{"formula": "Ba2GeAs2", "sg": "P21/c", "case": "600 K", "xc": "r2SCAN+rVV10", "50% quantile of the κ_L-weighted phonon frequency distribution [cm^-1]": 33, "90% quantile of the κ_L-weighted phonon frequency distribution [cm^-1]": 77}